Formula & Space group & Functional & Result \\
\hline
Ta$_{4}$Mo & #166 & OFR2 & unit cell volume (hexagonal axes, 15 atoms) 258.6 Å³ \\
NbP & #187 & PET-MAD-S 1.6 (machine-learned potential) & unit cell volume 31.94 Å³; number of atoms in the cell 2 \\
Fe$_{5}$Sn & #65 & r2SCAN+rVV10 & unit cell volume (Z = 2) 157.6 Å³ \\
Ga3Al2AsSb4 & Cm & MACE-MPA-0+D3(BJ) (machine-learned potential) & unit cell volume 550.0 Å³; number of formula units Z 2; volume per atom 27.50 Å³ \\
TaMoSi & P-62m & r2SCAN & unit cell volume 137.1 Å³; number of formula units Z 3 \\
Ti$_{2}$Co$_{3}$NiSi$_{2}$Ge$_{2}$ & #5 & HSE06 & unit cell volume 259.3 Å³; number of formula units Z 2; volume per atom 12.96 Å³ \\
Ag$_{7}$Ni$_{3}$ & #12 & N12 & unit cell volume 301.4 Å³; number of formula units Z 2 \\
Ag$_{2}$MnSn & #225 & TPSS & unit cell volume (16 atoms) 289.0 Å³; volume per atom 18.06 Å³ \\
TiGeN2O & Cc & r2SCAN & unit cell volume (20 atoms) 308.4 Å³ \\
SrRh$_{2}$Sn$_{2}$ & #139 & PBEsol & unit cell volume 221.1 Å³; number of formula units Z 2; volume per atom 22.11 Å³ \\
double perovskite La$_{2}$CuIrO$_{6}$ & #14 & r2SCAN & unit cell volume 251.4 Å³; number of formula units Z 2 \\
Zr$_{2}$CS$_{2}$ & #139 & PBE+D3(BJ) & unit cell volume 198.0 Å³; number of formula units Z 2 \\
Cd6S2Se3Te & Pm & PBEsol & unit cell volume (Z = 1) 335.4 Å³ \\
TlGaSeTe & P4mm & PBEsol & unit cell volume (4 atoms) 100.6 Å³; volume per atom 25.15 Å³ \\
Zr$_{3}$Ir$_{4}$Ge$_{4}$ & #71 & PET-OMat-S (machine-learned potential) & unit cell volume (Z = 2) 373.7 Å³; volume per atom 16.99 Å³ \\
Li$_{2}$FeS$_{2}$ & #156 & r2SCAN+rVV10 & unit cell volume (5 atoms) 79.95 Å³ \\